Q: What does r²SCAN give for Y2Ir3AuSi4 (space group P-4m2)?
A: The interband ε2 (3 eV) is 8.0 and the interband ε2 (5 eV) is 8.6.

Q: What does PET-MAD-S 1.6 (machine-learned potential) give for In5PSb4 (space group Imm2)?
A: The lowest optical phonon at the zone centre (negative if imaginary) is 38.14 cm⁻¹, the mean lattice thermal conductivity at 300 K is 9.396 W/(m K) and the mean lattice thermal conductivity at 300 K with a single isotope of each element is 9.429 W/(m K).

Task: estimate the r²SCAN result for a HfPd3 contact to O-terminated diamond(001).
Answer: interface energy -1.74 J/m²

Task: estimate the r²SCAN result for PdPt2In2 (space group C2/c).
Answer: nearest neighbours (Pd–In) 2.74 Å and nearest neighbours (Pt–Pt) 2.75 Å

Q: What does HSE give for the Ge 3d5/2 core level of Ge3SiO8 (space group P3221)?
A: The binding energy from the valence band top is 28.27 eV.

Task: estimate the r²SCAN result for AgInSiS4 (space group I-4) (at 600 K).
Answer: frequency below which heat is carried in 100 nm grains (50%) 30 cm-1 and frequency below which heat is carried in 100 nm grains (90%) 83 cm-1

Task: estimate the r2SCAN+rVV10 result for Se-Ge glass (15 at.% Ge, balance Se) (remark: a learned potential made the glass).
Answer: harmonic heat capacity (500 K) 0.313 J/(g K) and harmonic heat capacity (600 K) 0.315 J/(g K)

Task: estimate the r2SCAN+rVV10 result for KLiSn2Cl6 (space group P1).
Answer: field gradient Vzz (K) -1.81 ×10²¹ V/m², field gradient's asymmetry (K) 0.37, quadrupole coupling size (K) 2.64 MHz, highest NQR line (K) 1.35 MHz, field gradient Vzz (Li) 0.076 ×10²¹ V/m² and field gradient's asymmetry (Li) 0.32

Task: estimate the LAK result for Pb6SSe4Te (space group P3m1) (+2.4% (0001) biaxial strain, out-of-plane dimension fixed).
Answer: computed smallest direct gap 1.124 eV

Q: What does HSE give for KNbO3 (space group P4mm)?
A: The lowest optical phonon at the zone centre (negative if imaginary) is -124.9 cm⁻¹.

Q: What does r²SCAN give for SrAgAu2Zn (space group I-4m2)?
A: The computed band gap with spin-orbit coupling is 0.00 eV.

Q: What does r²SCAN give for Mn4Sb3As (space group P-6m2)?
A: The nearest neighbours (Mn–As) is 2.70 Å and the nearest neighbours (Mn–Sb) is 2.76 Å.

Q: What does HSE06 + spin-orbit coupling give for mobile electrons in SrLa3MgAlO8 (space group Amm2)?
A: The Seebeck coefficient at 300 K (doping 1e+18 per cm³) is -410 μV/K, the Seebeck coefficient at 300 K (doping 1e+19 per cm³) is -219 μV/K and the Seebeck coefficient at 300 K (doping 1e+20 per cm³) is -74 μV/K.

Task: estimate the PET-OMat-S (machine-learned potential) result for ScNi2Zn (space group P4/mmm).
Answer: shear modulus (Hill average) 48.12 GPa, Young's modulus (Hill average) 127.6 GPa, elastic constant C11 150.8 GPa, elastic constant C12 119.7 GPa, elastic constant C13 88.53 GPa and elastic constant C33 206.0 GPa

Q: What does r2SCAN+U give for Cu2Mn3O8 (space group C2/m)?
A: The net magnetic moment is 0.0 μB per atom.

Q: What does r2SCAN with HSE06 band edges give for Ba vacancy in Ba2YTaO6 (space group I4/m) (remark: further charges may be stable)?
A: The transition level above valence band (+2/-1) is 0.42 eV, the transition level below conduction band (+2/-1) is 4.64 eV, the transition level above valence band (-1/-2) is 0.91 eV and the transition level below conduction band (-1/-2) is 4.15 eV.

Q: What does HSE06 + spin-orbit coupling give for Ba2Cu2S3 (space group C2/m)?
A: The undoped Seebeck coefficient (best conducting, 900 K) is -167 μV/K, the undoped Seebeck coefficient (second, 900 K) is -927 μV/K and the undoped Seebeck coefficient (third, 900 K) is -437 μV/K.

Task: estimate the r²SCAN result for Al35RuN36 (space group P3m1).
Answer: formation energy -1.5 eV per atom

Task: estimate the HSE result for a missing Zn atom (V_Zn) in ZnTiF6 (space group R-3).
Answer: transition level above valence band (0/-2) 1.70 eV and transition level below conduction band (0/-2) 4.84 eV

Task: estimate the r²SCAN result for ScNbCo2Sb2 (space group Pmn2_1).
Answer: elastic constant (C44) 76.0 GPa, elastic constant (C55) 74.7 GPa and elastic constant (C66) 102 GPa

Task: estimate the r²SCAN result for a (001)-oriented FeSb2O6 surface (space group P4_2/mnm) (terminated by a half layer of FeO2, with SbO2 beneath).
Answer: tensile surface stress averaged over directions 1.2 N/m

Task: estimate the r²SCAN result for MgPd2Cu (space group Fm-3m).
Answer: reflectance (450 nm) 53 %, reflectance (550 nm) 59 %, reflectance (633 nm) 65 % and reflectance (650 nm) 66 %

Q: What does r²SCAN give for Y4RhBi (space group P2_1/m)?
A: The magnetisation is 0.022 T and the spin polarisation at Fermi level is -4 %.

Q: What does an estimate of Ce³⁺'s light (r2SCAN+U ΔSCF and a learned potential's force constants) give for LaOBr (space group P4/nmm)?
A: The estimated Stokes shift of Ce³⁺ is 0.53 eV and the estimated width of each of Ce³⁺'s two emission bands at 300 K is 287 meV.